orthorhombic Cs2SiAs2 (Ibam)
functional: r²SCAN+rVV10
44 component of the elastic stiffness tensor in Voigt notation: -0.3 GPa
55 component of the elastic stiffness tensor in Voigt notation: 11.7 GPa
66 component of the elastic stiffness tensor in Voigt notation: 2.7 GPa

orthorhombic Ba2MgSe3 (Pnma)
functional: r²SCAN+rVV10
11 component of the elastic stiffness tensor in Voigt notation: 62.5 GPa
12 component of the elastic stiffness tensor in Voigt notation: 30.8 GPa
13 component of the elastic stiffness tensor in Voigt notation: 26.9 GPa
22 component of the elastic stiffness tensor in Voigt notation: 76.1 GPa
23 component of the elastic stiffness tensor in Voigt notation: 24.9 GPa
33 component of the elastic stiffness tensor in Voigt notation: 69.6 GPa

monoclinic C12H14Cl4CuF2N2 (P2_1/c)
functional: r²SCAN+rVV10
11 component of the elastic stiffness tensor in Voigt notation: 21.6 GPa
12 component of the elastic stiffness tensor in Voigt notation: 9.0 GPa
13 component of the elastic stiffness tensor in Voigt notation: 12.0 GPa
22 component of the elastic stiffness tensor in Voigt notation: 18.3 GPa
23 component of the elastic stiffness tensor in Voigt notation: 11.0 GPa
33 component of the elastic stiffness tensor in Voigt notation: 24.2 GPa

monoclinic Ca3Al2Sn4 (C2/m)
functional: r²SCAN
44 component of the elastic stiffness tensor in Voigt notation: 17.3 GPa
55 component of the elastic stiffness tensor in Voigt notation: 24.9 GPa
66 component of the elastic stiffness tensor in Voigt notation: 28.6 GPa
15 component of the elastic stiffness tensor in Voigt notation: 3.6 GPa
25 component of the elastic stiffness tensor in Voigt notation: -8.1 GPa
35 component of the elastic stiffness tensor in Voigt notation: -3.2 GPa

monoclinic La3IrPt (C2/m)
functional: r²SCAN
11 component of the elastic stiffness tensor in Voigt notation: 64.9 GPa
12 component of the elastic stiffness tensor in Voigt notation: 44.2 GPa
13 component of the elastic stiffness tensor in Voigt notation: 41.3 GPa
22 component of the elastic stiffness tensor in Voigt notation: 92.7 GPa
23 component of the elastic stiffness tensor in Voigt notation: 50.6 GPa
33 component of the elastic stiffness tensor in Voigt notation: 83.9 GPa

LiTaSiO5 (P21/c)
functional: r²SCAN
46 component of the elastic stiffness tensor in Voigt notation: 1.2 GPa

triclinic V(SO4)F (P-1)
functional: r²SCAN+U
11 component of the elastic stiffness tensor in Voigt notation: 106 GPa
12 component of the elastic stiffness tensor in Voigt notation: 25.4 GPa
13 component of the elastic stiffness tensor in Voigt notation: 27.6 GPa
22 component of the elastic stiffness tensor in Voigt notation: 133 GPa
23 component of the elastic stiffness tensor in Voigt notation: 39.3 GPa
33 component of the elastic stiffness tensor in Voigt notation: 134 GPa

monoclinic Zr8NbBi2 (C2/m)
functional: r²SCAN
44 component of the elastic stiffness tensor in Voigt notation: 6.4 GPa
55 component of the elastic stiffness tensor in Voigt notation: 42.9 GPa
66 component of the elastic stiffness tensor in Voigt notation: 44.0 GPa
15 component of the elastic stiffness tensor in Voigt notation: -8.0 GPa
25 component of the elastic stiffness tensor in Voigt notation: 6.4 GPa
35 component of the elastic stiffness tensor in Voigt notation: 4.6 GPa

orthorhombic Sc3TiN4 (Cmmm)
functional: r²SCAN
11 component of the elastic stiffness tensor in Voigt notation: 477 GPa
12 component of the elastic stiffness tensor in Voigt notation: 116 GPa
13 component of the elastic stiffness tensor in Voigt notation: 107 GPa
22 component of the elastic stiffness tensor in Voigt notation: 478 GPa
23 component of the elastic stiffness tensor in Voigt notation: 115 GPa
33 component of the elastic stiffness tensor in Voigt notation: 473 GPa

orthorhombic Ca4AsNTe (Cmcm)
functional: r²SCAN+rVV10
44 component of the elastic stiffness tensor in Voigt notation: 29.2 GPa
55 component of the elastic stiffness tensor in Voigt notation: 53.0 GPa
66 component of the elastic stiffness tensor in Voigt notation: 30.4 GPa

monoclinic Ti8C4N3 (C2/m)
functional: r²SCAN
11 component of the elastic stiffness tensor in Voigt notation: 492 GPa
12 component of the elastic stiffness tensor in Voigt notation: 131 GPa
13 component of the elastic stiffness tensor in Voigt notation: 133 GPa
22 component of the elastic stiffness tensor in Voigt notation: 480 GPa
23 component of the elastic stiffness tensor in Voigt notation: 133 GPa
33 component of the elastic stiffness tensor in Voigt notation: 486 GPa

cubic La7Y (Fm-3m)
functional: r²SCAN
11 component of the elastic stiffness tensor in Voigt notation: 35.9 GPa
12 component of the elastic stiffness tensor in Voigt notation: 19.6 GPa
44 component of the elastic stiffness tensor in Voigt notation: 17.1 GPa

tetragonal Sr2FeO3Cl (P4/nmm)
functional: r²SCAN+U
11 component of the elastic stiffness tensor in Voigt notation: 156 GPa
12 component of the elastic stiffness tensor in Voigt notation: 83.1 GPa
13 component of the elastic stiffness tensor in Voigt notation: 41.8 GPa
33 component of the elastic stiffness tensor in Voigt notation: 82.8 GPa
44 component of the elastic stiffness tensor in Voigt notation: 44.8 GPa
66 component of the elastic stiffness tensor in Voigt notation: 81.6 GPa

BaBiGaO4 (P21/m)
functional: r²SCAN
11 component of the elastic stiffness tensor in Voigt notation: 41.9 GPa
12 component of the elastic stiffness tensor in Voigt notation: 25.5 GPa
13 component of the elastic stiffness tensor in Voigt notation: 32.1 GPa
22 component of the elastic stiffness tensor in Voigt notation: 109 GPa
23 component of the elastic stiffness tensor in Voigt notation: 31.5 GPa
33 component of the elastic stiffness tensor in Voigt notation: 79.3 GPa

monoclinic V2Ga2Al7 (C2/m)
functional: r²SCAN
44 component of the elastic stiffness tensor in Voigt notation: 67.9 GPa
55 component of the elastic stiffness tensor in Voigt notation: 48.4 GPa
66 component of the elastic stiffness tensor in Voigt notation: 67.8 GPa
15 component of the elastic stiffness tensor in Voigt notation: -13.7 GPa
25 component of the elastic stiffness tensor in Voigt notation: -3.7 GPa

tetragonal LaAu6Si2 (P4/mmm)
functional: r²SCAN
11 component of the elastic stiffness tensor in Voigt notation: 161 GPa
12 component of the elastic stiffness tensor in Voigt notation: 76.1 GPa
13 component of the elastic stiffness tensor in Voigt notation: 125 GPa
33 component of the elastic stiffness tensor in Voigt notation: 155 GPa
44 component of the elastic stiffness tensor in Voigt notation: 38.4 GPa
66 component of the elastic stiffness tensor in Voigt notation: 16.2 GPa

monoclinic TlCu(SeO4)(OH) (P2_1/m)
functional: r²SCAN
11 component of the elastic stiffness tensor in Voigt notation: 55.0 GPa
12 component of the elastic stiffness tensor in Voigt notation: 25.3 GPa
13 component of the elastic stiffness tensor in Voigt notation: 18.9 GPa
22 component of the elastic stiffness tensor in Voigt notation: 93.2 GPa
23 component of the elastic stiffness tensor in Voigt notation: 19.0 GPa
33 component of the elastic stiffness tensor in Voigt notation: 38.6 GPa

orthorhombic BaSr2RhO5 (Immm)
functional: r²SCAN
11 component of the elastic stiffness tensor in Voigt notation: 268 GPa
12 component of the elastic stiffness tensor in Voigt notation: 53.8 GPa
13 component of the elastic stiffness tensor in Voigt notation: 68.1 GPa
22 component of the elastic stiffness tensor in Voigt notation: 203 GPa
23 component of the elastic stiffness tensor in Voigt notation: 65.6 GPa
33 component of the elastic stiffness tensor in Voigt notation: 224 GPa

monoclinic Mg2Pd5 (C2/c)
functional: r²SCAN
44 component of the elastic stiffness tensor in Voigt notation: 40.4 GPa
55 component of the elastic stiffness tensor in Voigt notation: 61.1 GPa
66 component of the elastic stiffness tensor in Voigt notation: 37.8 GPa
15 component of the elastic stiffness tensor in Voigt notation: 7.9 GPa
25 component of the elastic stiffness tensor in Voigt notation: -20.1 GPa
35 component of the elastic stiffness tensor in Voigt notation: 3.9 GPa

trigonal BaSrPd2In2 (P-3m1)
functional: r²SCAN
11 component of the elastic stiffness tensor in Voigt notation: 73.9 GPa
12 component of the elastic stiffness tensor in Voigt notation: 69.7 GPa
13 component of the elastic stiffness tensor in Voigt notation: 35.1 GPa
33 component of the elastic stiffness tensor in Voigt notation: 35.8 GPa
44 component of the elastic stiffness tensor in Voigt notation: 12.3 GPa
14 component of the elastic stiffness tensor in Voigt notation: 1.8 GPa

orthorhombic Ag2SnSe2S (Cmc2_1)
functional: r²SCAN+rVV10
44 component of the elastic stiffness tensor in Voigt notation: 9.6 GPa
55 component of the elastic stiffness tensor in Voigt notation: 10.9 GPa
66 component of the elastic stiffness tensor in Voigt notation: 10.2 GPa

orthorhombic Zr3CoCu2 (Cmmm)
functional: r²SCAN
11 component of the elastic stiffness tensor in Voigt notation: 198 GPa
12 component of the elastic stiffness tensor in Voigt notation: 83.8 GPa
13 component of the elastic stiffness tensor in Voigt notation: 96.2 GPa
22 component of the elastic stiffness tensor in Voigt notation: 195 GPa
23 component of the elastic stiffness tensor in Voigt notation: 97.2 GPa
33 component of the elastic stiffness tensor in Voigt notation: 176 GPa

Ni3IrGe2 (Pmc21)
functional: r²SCAN
44 component of the elastic stiffness tensor in Voigt notation: 49.0 GPa
55 component of the elastic stiffness tensor in Voigt notation: 82.0 GPa
66 component of the elastic stiffness tensor in Voigt notation: 58.0 GPa

MgTi4Se8 (C2/m)
functional: r²SCAN
46 component of the elastic stiffness tensor in Voigt notation: -2.9 GPa